{"compound": "Hg₂Zn₃S₂Te₃", "space_group": "No. 160", "method": "Stillinger-Weber (force field)", "volume of the conventional unit cell (hexagonal axes) [Å³]": 801.1, "number of formula units Z": 3}